Sr2TcO4 in I4/mmm, (001) surface, 19.2 Å film; r2SCAN+rVV10; density of states N(E) averaged over approximately E_F ± 0.2 eV: 0.316 states/eV per atom
BaZnCd3 in I4mm, on the lattice of BaZnIn3; HISS; density of states N(E) averaged over approximately E_F ± 0.2 eV: 0.611 states/eV per atom
N4 V1 W3 in Pm; AM05; density of states N(E) averaged over approximately E_F ± 0.2 eV: 0.567 states/eV per atom
Mo7 Ta1 in P4/mmm; LDA; density of states N(E) averaged over approximately E_F ± 0.2 eV: 0.538 states/eV per atom
ScTiRe4 in F-43m; optB88-vdW; density of states N(E) averaged over approximately E_F ± 0.2 eV: 1.041 states/eV per atom
Sb1 Se3 Te1 in P21/m, external pressure of 4.5 GPa; HSE06; density of states N(E) averaged over approximately E_F ± 0.2 eV: 0.121 states/eV per atom
Dy1 Ir1 Si3 in I4mm; PBEsol; density of states N(E) averaged over approximately E_F ± 0.2 eV: 1.612 states/eV per atom; spin polarization near the Fermi level: -84.81 %; maximum site-projected spin moment: 4.660 Bohr magnetons [lab value: ordered moment = 8.7 μB (for Dy, average moment, incommensurate modulated structure, 161Dy Mossbauer)]
Co1 Cu2 Ni1 in P-6m2; HSE06; density of states N(E) averaged over approximately E_F ± 0.2 eV: 0.263 states/eV per atom; spin polarization near the Fermi level: -11.19 %; maximum site-projected spin moment: 2.129 Bohr magnetons
Fe1 Ge2 Nb1 in P4/nmm; r²SCAN; density of states N(E) averaged over approximately E_F ± 0.2 eV: 0.370 states/eV per atom; spin polarization near the Fermi level: -27.36 %; VRH shear modulus G: 86.19 GPa; E_VRH: 218.2 GPa; C11: 245.4 GPa; C12: 142.3 GPa
Cu2 Li1 P2 Y1, slab model of the (10-10) surface, roughly 14 Å in thickness, outermost Cu sites occupied by Au; rMS-RPBEl; density of states N(E) averaged over approximately E_F ± 0.2 eV: 0.144 states/eV per atom
C1 In1 Mn1 Ti1 in P63mc; MVS; density of states N(E) averaged over approximately E_F ± 0.2 eV: 0.356 states/eV per atom; spin polarization near the Fermi level: -10.95 %; maximum site-projected spin moment: 3.530 Bohr magnetons
Al2 Cu1 Ru1(110) slab in Fm-3m, 8.4 Å slab; r2SCAN+SOC; density of states N(E) averaged over approximately E_F ± 0.2 eV: 0.395 states/eV per atom